Calculated properties

Calculations on Ga6 In1 Zn1 (Pmm2, no. 25) with r²SCAN yield a reflectivity for light of wavelength 450 nm of 73 %, a reflectivity for light of wavelength 550 nm of 62 %, a reflectivity for light of wavelength 633 nm of 60 % and a reflectivity for light of wavelength 650 nm of 60 %.